First-principles data

* NbCuO3 (R3c): SevenNet-0 (machine-learned potential) unit cell volume (hexagonal axes) 345.5 Å³, number of atoms in the cell 30
* SnIn4Se2S6 (R3m): r2SCAN+rVV10 unit cell volume (hexagonal axes) 946.1 Å³, number of atoms in the cell 39
* W3NbTa2 (P4/mmm): MS0 unit cell volume 98.74 Å³, number of atoms in the cell 6
* CdSe (P63/mmc): PET-OMat-S (machine-learned potential) unit cell volume 96.25 Å³, number of formula units Z 2
* GaTlRb2Cl6 (P4/mmm): DFT (PBEsol) unit cell volume (Z = 1) 295.7 Å³
* MoAlN2 (P-3m1): vdW-DF-C09 unit cell volume 36.95 Å³, number of atoms in the cell 4
* Al3Pt2IrTh3 (P-62m): DFT (PBEsol) unit cell volume (Z = 1) 185.5 Å³
* Al6W2Mo (C222): PET-MAD-S 1.6 (machine-learned potential) unit cell volume (Z = 2) 272.6 Å³
* AlN (Fm-3m): DFT (PBEsol) unit cell volume (8 atoms) 66.11 Å³, volume per atom 8.264 Å³
* GeSi7 (Amm2): DFT (PBEsol) unit cell volume (16 atoms) 325.6 Å³, volume per atom 20.35 Å³
* CdMgTe2 (P-4m2): PET-OMAD-S+D3(BJ) (machine-learned potential) unit cell volume 130.0 Å³, number of formula units Z 1, volume per atom 32.51 Å³
* CrB-type ScSi (Cmcm): r2SCAN+D3 unit cell volume 142.2 Å³, number of formula units Z 4
* anatase TiO2 (I41/amd): r2SCAN+D3(BJ) unit cell volume (12 atoms) 136.4 Å³
* AlGa3Ca2 (Cm): PET-OMAD-S (machine-learned potential) unit cell volume 248.7 Å³, number of atoms in the cell 12
* Hf4Ni3Au (Pm): HISS unit cell volume 136.3 Å³, number of atoms in the cell 8
* ZnAgCr4Se8 (F-43m): HSE06 hybrid DFT unit cell volume 1201 Å³, number of atoms in the cell 56
* FeB-type TiSi (Pnma): PET-OMAD-S (machine-learned potential) unit cell volume 116.0 Å³, number of formula units Z 4
* In2LiGeAs (R3m): r2SCAN+rVV10 unit cell volume (hexagonal axes) 357.1 Å³, number of formula units Z 3
* AlNbTi2 (Pm): r2SCAN meta-GGA unit cell volume 135.0 Å³, number of formula units Z 2, volume per atom 16.87 Å³
* GeVTe3 (R-3): r2SCAN+rVV10 unit cell volume (hexagonal axes, 30 atoms) 845.7 Å³, volume per atom 28.19 Å³
* CuAu-type PtNi: MEAM (force field) unit cell volume 25.99 Å³, number of atoms in the cell 2, volume per atom 12.99 Å³
* beta-GaS: rev-vdW-DF2 unit cell volume (Z = 4) 174.2 Å³
* Pb2MnPtO6 (R-3): DFT (PBEsol) unit cell volume (hexagonal axes) 356.9 Å³, number of formula units Z 3
* RhTiAs (F-43m): PET-OMAD-S (machine-learned potential) unit cell volume (Z = 4) 198.2 Å³, volume per atom 16.52 Å³
* Hg2SSe (I-42d): r2SCAN meta-GGA unit cell volume 443.8 Å³, number of atoms in the cell 16
* Ge4Se3S (Pmn21): HSE06 hybrid DFT unit cell volume 365.3 Å³, number of formula units Z 2
* W4S6TeSe (Pm): BEEF-vdW unit cell volume 250.1 Å³, number of formula units Z 1
* KNaCa2Gd4Al2Ti2O16 (Cmm2): r2SCAN meta-GGA unit cell volume 1382 Å³, number of formula units Z 4, volume per atom 12.34 Å³
* AuPt2Y2Ca (I4mm): r2SCAN+D3(BJ)-ATM unit cell volume 518.7 Å³, number of formula units Z 4, volume per atom 21.61 Å³
* Zn2Ca3Ge4 (C2/m): r2SCAN+D3(BJ) unit cell volume (Z = 2) 372.5 Å³
* Ag: SCAN unit cell volume 68.41 Å³, number of atoms in the cell 4, volume per atom 17.10 Å³
* hexagonal Ni2In (P63/mmc): DFT (PBE) unit cell volume 84.96 Å³, number of atoms in the cell 6